Calculated properties

compound; symmetry; method; average of the 4 shortest interatomic distances from the Mg site [angstrom]
monoclinic MgZn3S2Se2; Pm; HSE06; 2.486